First-principles data

Au2UKSb2 (space group P-3m1)
functional: r2SCAN+rVV10
formation energy relative to the convex hull: 0.0 meV per atom
crystal binding energy relative to isolated atoms: 3.93 eV atom⁻¹
density of states at the Fermi level: 0.19 per eV per atom
band-structure Sommerfeld coefficient γ_band: 2.70 mJ/(mol K²)
ρ_calc: 9.02 g/cm^3
heat of formation with spin-orbit effects included: -0.566 eV atom⁻¹

ZnPdGd (space group P-62m)
functional: DFT (r2SCAN)
formation energy relative to the convex hull: 10 meV per atom
crystal binding energy relative to isolated atoms: 3.91 eV atom⁻¹
density of states at the Fermi level: 0.64 per eV per atom
band-structure Sommerfeld coefficient γ_band: 4.53 mJ/(mol K²)
ρ_calc: 9.17 g/cm^3

Y3InB (space group Pm-3m)
functional: DFT (r2SCAN)
formation energy relative to the convex hull: 83 meV per atom
crystal binding energy relative to isolated atoms: 4.59 eV atom⁻¹
density of states at the Fermi level: 0.96 per eV per atom
band-structure Sommerfeld coefficient γ_band: 11.35 mJ/(mol K²)
ρ_calc: 5.06 g/cm^3

Ru3TiO8 (space group Immm)
functional: DFT (r2SCAN)
formation energy relative to the convex hull: 43 meV per atom
crystal binding energy relative to isolated atoms: 5.54 eV atom⁻¹
density of states at the Fermi level: 0.21 per eV per atom
band-structure Sommerfeld coefficient γ_band: 5.9 mJ/(mol K²)
ρ_calc: 6.28 g/cm^3